Computed values

PtIr2V3 (space group P4/mmm, #123) by DFT-r2SCAN -> bandgap calculated with spin–orbit coupling (SOC) 0.00 eV
ordered ScIn0.5Ga0.5O3 (space group P-3m1, #164) by mBJ -> directionally averaged hole effective mass (harmonic mean) 1.093 m_0
Co8NbY3 (space group R3m, #160) by DFT-r2SCAN -> niobium site moment -0.72 μ_B
NaRbTeCl6 (space group P312, #149) by r2SCAN+rVV10 -> energy above the hull (EAH) 42 meV/atom, cohesive energy of the solid 2.81 eV/atom, ρ_calc 2.58 g/cm³, heat of formation with spin-orbit effects included -1.430 eV/atom
ZnNa4Sb2 (space group R-3m, #166) by DFT-PBEsol -> frequency of the lowest Γ-point optical mode (negative values denote imaginary frequencies) 19.62 1/cm
Ga2InBP4 (space group Pm, #6), keeping the InGa2BAs4 lattice by DFT-r2SCAN -> frequency of the lowest Γ-point optical mode (negative values denote imaginary frequencies) 73.07 1/cm
diamond cubic Si (space group Fd-3m, #227), Ge_Si-Ge_Si by DFT-r2SCAN -> association energy ((Ge_Si-Ge_Si)^0 formed from Ge_Si^0 + Ge_Si^0, positive if bound) 0.00 eV
Al3ZnSc3Ge2 (space group P-62m, #189), (10-10) face, d_slab = 5.9 Å by HISS -> calculated energy gap 0.00 eV
SrFe2O4 (space group Imma) by DFT-PBEsol -> Debye temperature from elastic constants 436.6 K
film of tetragonal CuMnAs(001) on cubic AlP(100) by r2SCAN+rVV10 (remark: this method failed a lab check: work of separation) -> work of interfacial separation 2.45 J m-2
LiMnPO4·H2O (space group Pna2_1, #33) by r2SCAN+U -> highest spin moment in any atom-centred sphere 4.06 μ_B, energy change from the most favourable altermagnetic order to the most favourable competing order -1.4 meV per magnetic atom
YHBrI (space group P6_3mc, #186), under uniaxial strain of +1% in the [0001] direction by r2SCAN+D3(BJ) -> frequency of the lowest Γ-point optical mode (negative values denote imaginary frequencies) 14.98 1/cm
HfZr12Bi3 (space group Pmmm) by DFT-r2SCAN -> formation energy from the elements -0.21 eV/atom
Mo2Sb2O11 (space group R-3m), holes by HSE06 + SOC -> Seebeck coefficient at 300 K and a carrier concentration of 1e+18 cm⁻³ 720 μV K⁻¹, Seebeck coefficient at 300 K and a carrier concentration of 1e+19 cm⁻³ 522 μV K⁻¹, Seebeck coefficient at 300 K and a carrier concentration of 1e+20 cm⁻³ 330 μV K⁻¹, Seebeck coefficient at 300 K and a carrier concentration of 1e+21 cm⁻³ 176 μV K⁻¹
Sb2O3 (space group C2/m) by r2SCAN + SOC -> hole-band spin splitting 0.00 meV, α (VB spin splitting) 0.00 eV Å, spin splitting of the conduction band 0.00 meV, conduction-band spin-splitting constant α 0.00 eV Å
Sn3Mg2O8 (space group C2/m, #12) by DFT-r2SCAN -> elastic stiffness constant C11 171 GPa, elastic stiffness constant C12 50.7 GPa, elastic stiffness constant C13 85.7 GPa, elastic stiffness constant C22 303 GPa, elastic stiffness constant C23 95.2 GPa, elastic stiffness constant C33 265 GPa
Pd13Co2Ti2Sc3 (space group P4/mmm, #123), double counting: fixed, bands: r2scan, kelvin: 600 by r2SCAN+DMFT at 600 K with a fixed double counting, paramagnetic -> Eg (DMFT, paramagnetic) 0.0 eV
Ga2Co3V (space group P4/mmm, #123) by SOGGA -> mean atomic volume 11.3 Å³/atom
Ga8N7P (space group Cm, #8), neutral V_N (site 2 of 5), 32 atoms per supercell, pure elements as reference by DFT-HSE06 (remark: doubtful: it includes the strain energy of another functional's geometry) -> ΔEf 2.95 eV
SnThLi2Se4 (space group P2/m, #10), ε_biax = -2% in the (001) plane by DFT-PBEsol -> frequency of the lowest Γ-point optical mode (negative values denote imaginary frequencies) 36.42 1/cm
Na2LaBiTeS3 (space group Pm), +0.5% uniaxial strain along [001] by DFT-PBEsol -> static εr 24.5
SnZn2Rb2Te4 (space group C2/m, #12) by r2SCAN+rVV10 -> average atomic basin volume of rubidium from Bader analysis 30.0 Å³, average atomic basin volume of zinc from Bader analysis 16.6 Å³, average atomic basin volume of tin from Bader analysis 24.9 Å³, average atomic basin volume of tellurium from Bader analysis 45.6 Å³
ordered FrBr0.2Cl0.2I0.6 (space group P-1, #2), 42% unlike-species pairs, P1 ordering by DFT-HSE06 -> calculated energy gap 4.48 eV
ScAs3O9 (space group Cc, #9) by DFT-r2SCAN -> index of refraction (polarization at polar angle 20° from z, azimuth 0° from x) 1.720, index of refraction for b-polarized light 1.735, index of refraction (polarization at polar angle 70° from z, azimuth 180° from x) 1.750
BiIn2Ba6 (space group Immm, #71) by DFT-r2SCAN -> energy above the hull (EAH) 86 meV/atom, cohesive energy of the solid 2.70 eV/atom, ρ_calc 4.91 g/cm³, heat of formation with spin-orbit effects included -0.548 eV/atom
orthorhombic ScLaO3, V_O, on the 4c site with fractional coordinates (0.47, 0.25, 0.6) by DD-RSH-CAM (remark: further charges may be stable) -> trap level Et − Ev (2+/+) 3.86 eV, trap depth Ec − Et (2+/+) 3.36 eV, trap level Et − Ev (+/0) 4.88 eV, trap depth Ec − Et (+/0) 2.34 eV
Ti3Fe5P4 (space group Pm) by DFT-r2SCAN -> highest spin moment in any atom-centred sphere 2.75 μ_B
Bi2ScCa (space group R-3m, #166) by r2SCAN+rVV10 -> magnitude of CQ(Sc) 0.562 MHz, max. NQR freq. (Sc) 0.121 MHz, electric field gradient Vzz at Bi -6.58 ×10²¹ V/m², (Vxx − Vyy)/Vzz at the Bi site 0.00, magnitude of CQ(Bi) 67.1 MHz, max. NQR freq. (Bi) 11.2 MHz
Pt3Ti2Mg (space group Cmmm, #65) by DFT-r2SCAN -> per-atom electron population of the occupied Ti(3d) states 2.9, normalized first moment of the occupied Ti 3d projected density of states about EF -2.43 eV, per-atom electron population of the occupied Pt(5d) states 9.0, normalized first moment of the occupied Pt 5d projected density of states about EF -4.18 eV
Bi3AsTe3 (space group P21/m) by r2SCAN+rVV10 -> formation energy from the elements -0.13 eV/atom
HfTh6CeO16 (space group F-43m, #216), (111) face by DFT-r2SCAN (remark: with the H2O split) -> E_ads(H2O) -1.12 eV
Ba2ZrTiO6 (space group Fm-3m), O vacancy, in the growth that favours it most by r2SCAN with HSE06 band edges -> formation energy with the Fermi level at midgap -2.18 eV